Simulation summary

Q: What does r²SCAN give for Cu2SiTe2S in Imm2?
A: The net spin moment is 0.00 μ_B/atom.

Q: What does r²SCAN+rVV10 give for Cu$_2$CdGeTe$_4$(001) grown on AgInS$_2$(101)?
A: The work of separation (WoS) is 0.48 J m-2, the minimum atom–atom distance between film and substrate is 2.21 Å and the interface dipole is -0.61 eV.

Q: What does r²SCAN+rVV10 with HSE06 band edges give for Te vacancy in Bi2GeTe4 in R-3m (site 6c at 0 0 0.13) (remark: further charges may be stable)?
A: The charge-state transition level (2+/2-) referenced to the VBM is 0.54 eV and the charge-state transition level (2+/2-) under the CBM is 0.46 eV.

Q: What does GGA-PBEsol give for Co3Ge2S2 in R-3m (+6.75% shear strain between [0001] and [1-100])?
A: The nearest-neighbor distance averaged over all atoms is 2.229 Å, the shortest Co–X distance (X in the first shell) is 2.113 Å and the longest Co–neighbour distance in the first coordination sphere is 2.154 Å.

Q: What does r²SCAN give for pyrite-type CuSe$_2$?
A: The free-carrier plasma frequency is 3.77 eV, the √⟨v_F²⟩ is 4.25 ×10⁵ m/s and the resistivity–mean free path product (ρλ) is 15.3 ×10⁻¹⁶ Ω m².
Experimentally, CuSe2 (phase not stated) has a plasma energy of 5.4 eV (approximate, free-carrier part with interband transitions removed, reflectivity Drude-oscillator fit).

Q: What does HSE give for the (11-1) surface of YP5O14 in C2/c (ending in O over half a plane of O, 2 O and PO, from the bulk band edges)?
A: The surface ionisation energy is 10.42 eV.

Q: What does r²SCAN give for Au7Ga3Sn in C2/m?
A: The average Bader volume of Au is 21.4 Å^3, the average Bader volume of Ga is 13.6 Å^3 and the average Bader volume of Sn is 21.4 Å^3.

Q: What does r²SCAN give for full-Heusler Co2ZrGa in Fm-3m?
A: The reflectance dip wavelength is 610 nm and the reflectivity at the dip is 44 %.